With r2SCAN, we obtain for TiMn4Co10Ge5 in No. 87 a density of 8.70 g/cm^3, an energy above the convex hull of competing phases of -3 meV per atom, an atomization energy per atom of 4.53 eV per atom and a total density of states (TDOS) at EF of 0.26 per eV per atom. With PBEsol, we obtain for SrIn3Ge in No. 107 (compare: mixture) a volume V from the PBE functional revised for solids (PBEsol) of 27.07 Å³ per atom and a PBEsol formation energy of -0.271 eV per atom. Calculations on Mg3Lu2Sc in No. 164 with LDA yield a computed band gap of 0.00 eV. With VASP (LDA), we obtain for cerium-doped {Y12}[Sc6Al2](Al12)O48 garnet an a_host of 12.115 Å, an emission energy of 2.458 eV and a phonon broadening at 300 K of 232 meV. With r2SCAN, we obtain for TlReO4 in No. 81 a static dielectric constant of 9.5. With PBE, we obtain for TiW2B4 in No. 71 (no spin) a density of 11.29 g/cm^3, an atomization energy per atom of 7.39 eV per atom and a total density of states (TDOS) at EF of 0.33 per eV per atom. With PBEsol, we obtain for Rb2ZnSnS4 in No. 82 a magnetization M of 0.00 Bohr magnetons per atom. Calculations on wurtzite ZnTe in P63mc (-2.4% biaxial strain in the (0001) plane) with AM05 yield an E_strain of 11.15 meV per atom. With r2SCAN, we obtain for BaNb3O7 in I-4m2 a volume per atom of 12.5 Å³ per atom. With r2SCAN fit to orders, mean field, we obtain for CaCr2Se4 in No. 227 a Curie temperature TC in the mean-field approximation (energy-mapping method) of 364 K. Calculations on CsPaS3 in P63/mmc with HSE06 yield a computed band gap of 2.10 eV. Calculations on a (100)-oriented ZrSiO4 surface in No. 119 (3.7 Å film) with PBE yield a conduction band minimum below the vacuum level of 3.78 eV. Calculations on Mg3ScO3N in No. 123 with HSE06 yield a computed minimum direct band gap of 2.08 eV, a density of 3.75 g/cm^3 and an energy above the convex hull of competing phases of 47 meV per atom. Calculations on a two-dimensional crystal of ScBiSb2Te6 with HSE06 (remark: doubtful) yield a conduction band minimum below the vacuum level of 4.44 eV. With HSE06, we obtain for Lu2BeO4 in I4/mmm a volume per atom of 9.9 Å³ per atom. With PBE, we obtain for TlLaSe2 in No. 166 a density of 6.35 g/cm^3, an energy above the convex hull of competing phases of -37 meV per atom and an atomization energy per atom of 4.32 eV per atom.